First-principles data

With r2SCAN+SOC, we obtain for TaVPd2 in #99 a unit cell volume (Z = 1) of 61.06 Å³ and a volume per atom of 15.26 Å³.